Crystal	Symmetry	Method	Remark	Total spin moment [μB/formula unit]
AlO4VZn	Imma, no. 74	r2SCAN+U	-	0.00
AlB4Ti	P6/mmm, no. 191	r2SCAN meta-GGA	-	0.00
O4SnV	Cmmm, no. 65	r2SCAN+rVV10	-	1.00
CrMoP	Pnma, no. 62	r2SCAN meta-GGA	-	0.00
Ag2GeRb2S4	C2/c, no. 15	r2SCAN meta-GGA	-	0.00
MnPt4	I4/m, no. 87	mBEEF	not the ground state	4.53
Sc2InS	P63/mmc	r2SCAN meta-GGA	-	0.00
Cu2Mn5O12	P-1	r2SCAN+U	-	5.00
B8N3Zr7	P-3m1, no. 164	r2SCAN meta-GGA	-	0.00
In5Y3	Cmcm, no. 63	r2SCAN meta-GGA	-	0.00
CoLiMnSb	F-43m, no. 216	r2SCAN meta-GGA	-	4.0
rock-salt protactinium nitride	-	r2SCAN meta-GGA	-	0.00
Cd2CuInSe4	I-42m, no. 121	r2SCAN meta-GGA	-	0.00
CaAlCH	R-3m, no. 166	r2SCAN meta-GGA	-	0.00
NiFe	R-3m	r2SCAN+rVV10	-	3.51
M-type gadolinium tantalate	C2/c, no. 15	EV93	other calculations of this phase find no net moment	7.00
MgO3V	P-1, no. 2	r2SCAN meta-GGA	-	0.00
Ge2KPdPt	I4mm, no. 107	r2SCAN+rVV10	-	0.00
AuNa5Sb2	P63/mmc, no. 194	r2SCAN meta-GGA	-	0.00
AlBi2FeO6	Amm2, no. 38	DFT (PBE)	not the ground state	3.79
Zr8Al5N4	P63/m	r2SCAN meta-GGA	-	0.00
rock-salt CrN	Fm-3m	HSE06 hybrid DFT	not the ground state	2.99
Ba5Ni4O21Y8	I4/m, no. 87	r2SCAN+U	-	4.00
HSTl	P21/m, no. 11	HSE06 hybrid DFT	-	0.00
NbS2Ti	P21/m, no. 11	r2SCAN meta-GGA	-	0.00
CoOSSr	P63mc, no. 186	r2SCAN+rVV10	-	0.00
ZrNbSi	Pnma	r2SCAN meta-GGA	-	0.00
Fe4Si3SnY2	Amm2, no. 38	HSE06 hybrid DFT	another spin order may be lower	11.28
Dy2O2Se	P-3m1, no. 164	HSE03	other calculations of this phase find no net moment	10.0
HMn3Sn	Pm-3m, no. 221	r2SCAN meta-GGA	-	0.00
AlCu2GaSe4	I-4, no. 82	r2SCAN meta-GGA	-	0.00
orthorhombic PdS2	Pbca	rev-vdW-DF2	-	0.00